Task: estimate the r²SCAN result for orthorhombic AsMgNi in Pnma, orthorhombic.
Answer: real relative permittivity (n² − k²) at 633 nm 8.3 and imaginary permittivity ε″ at 633 nm 9.5

Q: What does r²SCAN give for orthorhombic Ca2HfO4 in Pbam, orthorhombic?
A: The εs is 17.2.

Q: What does PBEsol give for monoclinic AsAu2O8P in C2, monoclinic?
A: The average volume per atom is 15.0 Å3/atom.

Task: estimate the r²SCAN result for orthorhombic BPt2Rh in Pmmn, orthorhombic.
Answer: average net Bader charge per Rh atom -0.01 e, average net Bader charge per Pt atom -0.23 e and average net Bader charge per B atom 0.47 e

Task: estimate the optB88-vdW result for monoclinic Ge2NbTi in P2/m, monoclinic (on the lattice of HfTiGe2).
Answer: DOS within ~0.2 eV of EF 0.597 states/eV per atom and mean magnitude of the group velocity on the Fermi surface 4.125 10⁵ m/s

Task: estimate the r2SCAN+U+rVV10 result for monoclinic Cl6Na2W in P21/c, monoclinic.
Answer: paramagnetic Curie–Weiss temperature -4.1 K

Q: What does r2SCAN+rVV10 with HSE06 band edges give for tetragonal Na2HgO2(001) covered by rhombohedral GeTe(11-20)?
A: The ΔEc (GeTe relative to Na2HgO2) is -1.66 eV.

Q: What does r²SCAN give for Al2O3 covered by Zr3Pb (remark: a learned potential made the glass)?
A: The work function of the separated electrode is 3.62 eV and the work of separation W_sep without relaxation is 1.84 J/m^2.

Task: estimate the r²SCAN result for tetragonal Ga2La5Te in I4/mcm, tetragonal.
Answer: La–Ga nearest-neighbor distance 3.07 Å and La–Te nearest-neighbor distance 3.34 Å

Q: What does HSE06 give for the complex formed by silicon on the aluminum site and magnesium on the aluminum site (Si_Al–Mg_Al) in alpha-aluminum oxide?
A: The transition level ε(+/0) measured from the VBM is 0.35 eV, the donor ionization energy (+/0) is 7.76 eV, the transition level ε(0/2-) measured from the VBM is 7.36 eV and the transition level ε(0/2-) measured down from the CBM is 0.75 eV.

Task: estimate the r²SCAN result for monoclinic Ag5F2S in Cm, monoclinic.
Answer: single-crystal elastic constant C44 11.3 GPa, single-crystal elastic constant C55 17.9 GPa, single-crystal elastic constant C66 18.4 GPa, single-crystal elastic constant C15 6.7 GPa, single-crystal elastic constant C25 6.7 GPa and single-crystal elastic constant C35 9.5 GPa

Task: estimate the HSE06 result for an oxygen self-interstitial (O_i) in a-La40O60 (at.%) (remark: this method missed its lab check; a learned potential made the glass).
Answer: spread (1σ) across sites of the vertical defect level above Ev for charge +1 to 0 0.38 eV and spread (1σ) across sites of the vertical defect level above Ev for charge -1 to -2 0.26 eV

Q: What does PBEsol give for monoclinic ordered Ga0.2Sc0.4In0.4N in C2/m, monoclinic?
A: The bulk modulus B0 is 197 GPa.

Q: What does r2SCAN+rVV10 give for rhombohedral BiCl6Np in R-3, rhombohedral?
A: The Np-site μ_spin magnitude (incl. SOC) is 3.51 μB and the net spin moment with SOC is 3.85 μB per formula unit.

Q: What does r2SCAN+SOC give for Mg2HgCd3S3Te3 in P31m?
A: The formation energy per atom is -0.77 eV/atom.

Q: What does PBEsol give for TaTiCo2 in Pmmm (3 + 3 superlattice) (remark: doubtful)?
A: The net magnetic moment μ is 0.23 μB per atom.

Task: estimate the r²SCAN result for hexagonal CrMo2N4V in P-6m2, hexagonal.
Answer: a-axis length 2.766 Å and c-axis length 10.96 Å

Q: What does Stillinger-Weber (force field) give for monoclinic ordered Cd0.75Zn0.25S0.75Te0.25 in Pm, monoclinic?
A: The lowest ω_opt(Γ) (< 0 if imaginary) is 79.28 cm⁻¹.

Q: What does r²SCAN give for Ag4Bi2O5 in Pnna (at 300 K)?
A: The lattice thermal conductivity along the a axis is 1.2 W m⁻¹ K⁻¹, the b-axis lattice thermal conductivity is 0.77 W m⁻¹ K⁻¹ and the c-axis lattice thermal conductivity is 0.78 W m⁻¹ K⁻¹.

Q: What does r²SCAN give for orthorhombic ordered Mg0.75Cd0.25O in Cmmm, orthorhombic?
A: The r.m.s. amplitude of vibration of magnesium parallel to the a axis at 298 K is 0.071 Å, the rms vibrational amplitude of Mg in the b direction at 298 K is 0.071 Å, the square root of the c-axis mean-square displacement (MSD) of Mg at 298 K is 0.071 Å, the r.m.s. amplitude of vibration of cadmium parallel to the a axis at 298 K is 0.062 Å, the rms vibrational amplitude of Cd in the b direction at 298 K is 0.062 Å and the square root of the c-axis mean-square displacement (MSD) of Cd at 298 K is 0.064 Å.

Q: What does r²SCAN give for cubic BiO6Ra2Y in Fm-3m, cubic?
A: The splitting of the top two valence bands is 0.00 eV.

Q: What does MACE-MPA-0+D3(BJ) (machine-learned potential) give for lead on the gallium site (Pb_Ga) in trigonal Ga3Ge2O14Sr3Ta in P321, trigonal (1 in 6)?
A: The energy of substitution is 3.29 eV.

Q: What does LDA give for a (100)-oriented surface of tetragonal VO (vanadium monoxide) in P4/nmm, tetragonal (9.8 Å film) (remark: doubtful: it includes the strain energy of another functional's geometry)?
A: The γ_surf is 1.24 J/m^2.

Task: estimate the r2SCAN+rVV10 result for tetragonal FeMgNiSe4Sn in P-4m2, tetragonal.
Answer: calculated band-gap energy 0.00 eV

Q: What does r2SCAN+rVV10 give for rhombohedral Fe(H2PO2)3 (iron(III) hypophosphite) in R-3, rhombohedral?
A: The net magnetic moment μ is 0.00 μB per atom.

Task: estimate the r²SCAN result for monoclinic Ag2Pd3Y2 in C2/m, monoclinic.
Answer: average net Bader charge per Y atom 1.77 e, average net Bader charge per Pd atom -0.86 e and average net Bader charge per Ag atom -0.48 e

Task: estimate the r²SCAN result for triclinic BLi3O8P2 in P-1, triclinic.
Answer: electron effective mass for density of states calculations 0.62 mₑ, effective density of states in the conduction band at room temperature 1.2e+19 per cm³, energy offset of the second conduction band from the first 1.74 eV, mh* 8.9 mₑ, m*_DOS,h 9.2 mₑ and VB effective density of states at room temperature 6.9e+20 per cm³

Q: What does r2SCAN with HSE06 band edges give for a molybdenum-on-magnesium antisite defect (Mo_Mg) in orthorhombic Mg3MoN4 in Pmn21, orthorhombic (site 4b at 0.25 0.33 0.5, in equilibrium with the phases into which the crystal would decompose)?
A: The formation energy with the Fermi level at midgap is 3.29 eV.

Q: What does r2SCAN+U give for triclinic CoCsO8S2 in P-1, triclinic?
A: The E(VB) − E(VB−1) in the spin channel of the valence-band maximum is 0.00 eV.

Q: What does LDA give for tetragonal Ca2N2Pd in I4/mmm, tetragonal?
A: The formation energy per atom is -0.79 eV/atom.

Q: What does r²SCAN give for monoclinic F5PbRu in C2/c, monoclinic?
A: The c-axis hole effective mass is 2.3 mₑ and the hole effective mass perpendicular to the bc plane is 41 mₑ.

Task: estimate the MACE-MPA-0 (machine-learned potential) result for monoclinic Ba4I2PtS in P2/m, monoclinic.
Answer: isotropic shear modulus μ (Hill approximation) 10.79 GPa, polycrystalline Young's modulus (Hill) 27.54 GPa, polycrystalline Poisson's ratio ν (Hill average) 0.276, longitudinal wave speed cL in a polycrystal 2.544 km/s, polycrystalline transverse sound velocity 1.416 km/s and Debye temperature from elastic constants 137.6 K